First-principles data

We ran r2SCAN with spin–orbit coupling on FeVO4·H2O [#2] and found that its magnetocrystalline anisotropy K is 0.053 MJ/m³ and its magnetic anisotropy energy (MAE) is 0.032 meV per magnetic atom.
We ran GGA-PBEsol on GaAlFeTa6 [#174] (+0.5% uniaxial strain along [0001]) and found that its average volume per atom is 16.4 A^3/atom.
When TiLu2O5 [#62] is calculated with the learned potential PET-MAD, at its own relaxed structure and not DFT's, the mean atomic volume of the MLFF-optimized structure is 12.72 A^3/atom, the formation energy ΔE_f with structures relaxed and evaluated by a machine-learned interatomic potential is -3.718 eV per atom and the ML-potential decomposition energy (negative if stable, all structures relaxed with the same potential) is -7 meV atom⁻¹.
When Ga2CrNb3C2 [#156] is calculated with r²SCAN, the absorption cross section per unit volume of a small sphere in water from 400 to 700 nm is 11 μm²/μm³ and the absorption cross section per unit volume of a small sphere in water from 700 to 1350 nm is 4.9 μm²/μm³.
We ran r2SCAN+U on Li2Fe2Mo3O12 [Pbcn] and found that its V_zz(Li) is -0.135 ×10²¹ V/m², its η_Q(Li) is 0.98, its magnitude of C_Q(Li) is 0.131 MHz, its maximum lithium nuclear quadrupole resonance (NQR) frequency is 0.075 MHz, its V_zz(Fe) is 17.8 ×10²¹ V/m² and its η_Q(Fe) is 0.11.
We ran r²SCAN on Os4EuB4 [#86] and found that its V_zz(Eu) is 12.9 ×10²¹ V/m², its η_Q(Eu) is 0.00, its magnitude of C_Q(Eu) is 282 MHz, its maximum europium nuclear quadrupole resonance (NQR) frequency is 84.6 MHz and its V_zz(B) is 1.49 ×10²¹ V/m².
We ran r2SCAN+rVV10 on MgAlO(PO4) [P21/c] and found that its bulk modulus B_0 is 91 GPa.
We ran r²SCAN on Sn2CuNi9 [#123] and found that its Ni 3d contribution to N(E_F) in states per eV per Ni atom is 0.92, its Cu 3d contribution to N(E_F) in states per eV per Cu atom is 0.37, its Sn 5s contribution to N(E_F) in states per eV per Sn atom is 0.087 and its Sn 5p contribution to N(E_F) in states per eV per Sn atom is 0.19.
We ran r²SCAN on TaFeRbSe3 [#11] and found that its Bader partial charge averaged over Rb sites is 0.81 e, its Bader partial charge averaged over Fe sites is 0.49 e, its Bader partial charge averaged over Ta sites is 1.67 e and its Bader partial charge averaged over Se sites is -0.99 e.
We ran LDA on FeMn2As [#216] and found that its magnetic moment is 0.75 μB/atom.
We ran HSE06 on a pair made of Mg on the B site and a B-on-N antisite defect in h-boron nitride (remark: B_N–Mg_B(-3) has rearranged away from the named sites; B_N–Mg_B(-3) may not be converged) and found that its metastable trap level E_t − E_v (−2/−3) is 4.97 eV and its metastable trap depth E_c − E_t (−2/−3) is 0.58 eV.
When interstitial As in α-BaZn2As2 [Pnma] (in the growth that favours it most) is calculated with r2SCAN with HSE06 band edges, the defect formation enthalpy with the Fermi energy at midgap is 2.35 eV.